According to r2SCAN+rVV10, K2AtF [#129] has a hull distance of 2 meV atom⁻¹, a mass per unit volume of 4.06 g/cm^3 and a ΔHf (incl. SOC) of -2.167 eV atom⁻¹.
According to r2SCAN, Be4RbP3 [#123] has a hull distance of 0.0 meV atom⁻¹, a cohesive energy Ec of 3.73 eV atom⁻¹ and a mass per unit volume of 2.73 g/cm^3.
At the r2SCAN+U level, Co10Ge3O16 [R-3m] shows a hull distance of 0.0 meV atom⁻¹ and a mass per unit volume of 5.94 g/cm^3.
At the r2SCAN+rVV10 level, Ru4H3BC12O12 [Cm] shows a hull distance of 326 meV atom⁻¹, a cohesive energy Ec of 5.83 eV atom⁻¹ and a mass per unit volume of 2.72 g/cm^3.
According to r2SCAN+U+rVV10, MnPbCs2Br6 [#164] has a hull distance of 36 meV atom⁻¹, a mass per unit volume of 4.65 g/cm^3 and a ΔHf (incl. SOC) of -1.501 eV atom⁻¹.
According to r2SCAN, MgSr2F6 [#139] has a hull distance of 66 meV atom⁻¹, a cohesive energy Ec of 5.21 eV atom⁻¹ and a mass per unit volume of 4.36 g/cm^3.
At the r2SCAN+rVV10 level, NaZn2(SO3)2(OH)·H2O [#2] shows a hull distance of 88 meV atom⁻¹, a cohesive energy Ec of 3.98 eV atom⁻¹ and a mass per unit volume of 3.34 g/cm^3.
At the r2SCAN+rVV10 level, C17H19N [#2] shows a hull distance of 125 meV atom⁻¹, a cohesive energy Ec of 4.92 eV atom⁻¹ and a mass per unit volume of 1.24 g/cm^3.
According to r2SCAN, Ca3Al2TiSi3O13F2 [P-1] has a hull distance of 4 meV atom⁻¹, a cohesive energy Ec of 6.35 eV atom⁻¹ and a mass per unit volume of 3.47 g/cm^3.
According to r2SCAN+rVV10, MnRbSb [#129] has a hull distance of 0.0 meV atom⁻¹, a cohesive energy Ec of 2.89 eV atom⁻¹, a mass per unit volume of 4.68 g/cm^3 and a ΔHf (incl. SOC) of -0.522 eV atom⁻¹.
At the r2SCAN level, AmAl2AcO6 [#138] shows a hull distance of 25 meV atom⁻¹, a cohesive energy Ec of 6.43 eV atom⁻¹, a mass per unit volume of 9.31 g/cm^3 and a ΔHf (incl. SOC) of -3.435 eV atom⁻¹.
At the r2SCAN+U level, KMnAlO4 [P2/m] shows a hull distance of 10 meV atom⁻¹ and a mass per unit volume of 3.49 g/cm^3.
According to r2SCAN+rVV10, C14H10N2NiO4S4 [#2] has a hull distance of 225 meV atom⁻¹, a cohesive energy Ec of 5.08 eV atom⁻¹ and a mass per unit volume of 1.98 g/cm^3.
At the r2SCAN level, BiAuK4 [#15] shows a hull distance of 45 meV atom⁻¹, a cohesive energy Ec of 1.94 eV atom⁻¹, a mass per unit volume of 3.86 g/cm^3 and a ΔHf (incl. SOC) of -0.403 eV atom⁻¹.
According to r2SCAN, MoErO4Br [#2] (remark: 4f levels left out) has a hull distance of 0.0 meV atom⁻¹ and a mass per unit volume of 5.55 g/cm^3.
At the r2SCAN+U level, SrCrO5As [#15] shows a hull distance of 63 meV atom⁻¹ and a mass per unit volume of 4.84 g/cm^3.